Simulation summary

Formula & Space group & Method & Cell volume V [Å³] & Number of formula units Z \\
\hline
Sb₂V₂P₃Cl₃ & #25 & AM05 & 220.5 & 1 \\